Calculated properties

formula & space group & system & functional & remark & result & expt. \\
\hline
GaAsS4 & #82 & - & HSE & doubtful & hole mass (harmonic mean over directions) 0.633 m_e & - \\
TaAs2 & #181 & - & HSE & - & lowest optical phonon at the zone centre (negative if imaginary) 60.26 cm⁻¹ & - \\
CdZn3SeTe3 & Pmm2 & - & r²SCAN & without LO-TO splitting & highest zone-center phonon frequency 198 cm-1 & - \\
CaAl2Si2-type BaCd2As2 & - & La-for-Ba substitution, at the defect's most favorable μ limit & r²SCAN+rVV10 with HSE06 band edges & - & formation energy with Fermi level at valence band top (charge +1) -0.58 eV; formation energy with Fermi level at valence band top (charge 0) 0.40 eV & - \\
RbSn2VBr8 & P-1 & 119Sn Mössbauer spectrum & r²SCAN+rVV10 & - & isomer shift against CaSnO3 or SnO2 (Sn) 3.92 mm/s; quadrupole splitting (Sn) 0.68 mm/s; field gradient Vzz (Sn) -8.14 ×10²¹ V/m²; field gradient's asymmetry (Sn) 0.21 & - \\
BaLaNi2Sb2 & #164 & - & r²SCAN+rVV10 & - & states at the Fermi level per eV per atom of its element (Ba 5d) 0.13; states at the Fermi level per eV per atom of its element (La 5d) 0.26; states at the Fermi level per eV per atom of its element (La 4f) 0.047; states at the Fermi level per eV per atom of its element (Ni 3d) 0.53; states at the Fermi level per eV per atom of its element (Sb 5s) 0.009; states at the Fermi level per eV per atom of its element (Sb 5p) 0.29 & - \\
CuAu-I GaAlAs2 & - & - & RPA@r²SCAN & - & energy relative to the R3m structure 0.95 meV/atom & - \\
CuAl3As2Se2 & #115 & As antisite on the Se site & r²SCAN with HSE06 band edges & - & unpaired electrons (charge 0) 1; unpaired electrons (charge -1) 0.00 & - \\
Ba2TiO4 & #42 & - & r²SCAN & - & density 5.96 g/cm³; energy above competing phases 15 meV/atom; cohesive energy 6.15 eV/atom & Ba2TiO4 (P21/c): density = 5.3 g/cm³ (pycnometric) \\
WGe2 & #139 & - & PBEsol with spin–orbit coupling & - & phonon energy below which half of the resistivity at 77 K lies 15 meV & - \\
Zr4RuPd & #65 & - & r²SCAN & - & permittivity at 633 nm (ε1) -1.6; permittivity at 633 nm (ε2) 28 & - \\
ScAl2N3 & #119 & - & r²SCAN & - & lattice constant a 3.202 Å; lattice constant c 13.70 Å; density 3.333 g/cm³; mean distance to the nearest neighbour 1.942 Å; shortest distance from N to its first shell of neighbours 1.914 Å; longest distance from N to its first shell of neighbours 2.075 Å & - \\
Cu2TiTe3 & C2/m & interstitial Ti, in the growth that favours it most & r²SCAN with HSE06 band edges & further charges may be stable & formation energy with Fermi level at valence band top (charge +3) 0.86 eV; formation energy with Fermi level at valence band top (charge +2) 0.68 eV; formation energy with Fermi level at valence band top (charge +1) 0.81 eV; formation energy with Fermi level at valence band top (charge 0) 1.07 eV & - \\
BaNiO3(10-10) grown on RbSmS2(10-14) & - & - & r²SCAN+rVV10 & - & work of separation 0.45 J/m²; shortest distance across 2.48 Å; interface dipole -1.06 eV & - \\
Mg2SiO4 & #36 & Zr-for-Mg substitution (4-fold site), 1 of 12 replaced & GGA-PBEsol & doubtful: the moment doesn't fit the electron count, so bands are partly filled on this k-mesh & net spin moment of the cell 1.708 μB; largest spin moment on one atom 0.745 μB & - \\
Ba3Ru2O9 & #167 & - & r²SCAN & - & shear modulus 31 GPa; Young's modulus 83 GPa & - \\
P63/mmc Be(0001) on I41/amd ZrSiO4(100) & - & - & r²SCAN+rVV10 & this method failed a lab check: work of separation & work of separation 0.633 J/m² & - \\
KYbAsS4 & #11 & - & r²SCAN+rVV10 & - & energy above hull 53 meV/atom; cohesive energy 3.80 eV/atom; density 3.94 g/cm³; formation energy with spin-orbit coupling -1.155 eV/atom & - \\
Ti2V2CN3 & #65 & - & GGA-PBEsol & - & lowest optical phonon at the zone centre (negative if imaginary) 106.9 cm⁻¹; electron-phonon coupling constant λ 0.747; electrons' mean free path at 300 K 2.787 nm & - \\
C2H8B2F6LiNO & Cmcm & - & r²SCAN with spin–orbit coupling & - & valence spin splitting 0.00 meV; valence spin splitting coefficient α 0.00 eV Å; conduction spin splitting 0.00 meV; conduction spin splitting coefficient α 0.00 eV Å & - \\
Pt(111)/1L-ZrS2 junction & - & - & r²SCAN+rVV10 & - & unrelaxed work of separation 1.314 J/m²; spacing 2.166 Å; work function of the contact 5.838 eV; change of vacuum level on adding the sheet -0.311 eV & - \\
HfRu3Ga2 & #164 & (10-10) surface & r²SCAN & - & surface energy 2.38 J/m2 & - \\
YZnAsO & P4/nmm & Nd on Y's site, in the growth that favours it most & r²SCAN with HSE06 band edges & - & formation energy with Fermi level in mid gap 0.03 eV & - \\
orthorhombic Al2Mo3O12 & - & Mo antisite on the Al site, at the defect's most favorable μ limit & r²SCAN with HSE06 band edges & - & formation energy with Fermi level at valence band top (charge -3) 16.66 eV & - \\
Y3Cu2B2N3 & I4/mmm & - & r²SCAN & - & unscreened plasma energy of free electrons 4.63 eV; least unscreened plasma energy over polarisations 2.33 eV; lowest plasmon 14.14 eV; sunlight absorbed by an opaque piece 50 %; daylight through a 10 nm film 68 %; width of hyperbolic range 0.55 eV & - \\
NiCo2F6 & #136 & - & r²SCAN+U shifted to the HSE06 gap & - & refractive index at long wavelengths 1.55; electronic permittivity 2.39; refractive index at 589 nm 1.56; birefringence at long wavelengths 0.022; birefringence at 589 nm 0.023; Abbe number 65 & - \\
B-Ta2O5 & - & under biaxial strain of -1.5% in the (001) plane & HSE06+BSE & - & binding energy of the lowest direct exciton 0.578 eV; energy of the lowest bright exciton 4.454 eV; refractive index at 589 nm with excitons 2.402 & unstrained Ta2O5 (phase not stated): refractive index = 2.24 (single crystal, at 514.5 nm) \\
MgPdIn4 & #140 & - & r²SCAN & - & interband ε2 (0.5 eV) 122; interband ε2 (0.75 eV) 61; interband ε2 (1 eV) 46; interband ε2 (1.25 eV) 35; interband ε2 (1.5 eV) 35; interband ε2 (2 eV) 28 & - \\
Zr2Ge & #140 & (332) surface & r²SCAN & - & work function 3.95 eV & - \\
SnWO4(010) grown on NaN3(01-12) & - & - & r²SCAN+rVV10 & - & work of separation 0.20 J/m²; shortest distance across 3.13 Å; interface dipole 0.44 eV & - \\
KScTeSe & #160 & - & r²SCAN+rVV10 & - & hole mass (in the ab plane) 0.35 m_e; hole mass (along c) 3.5 m_e & - \\
Mg4P6N12Se & #217 & - & r²SCAN & - & mean electron effective mass 0.48 m_e & - \\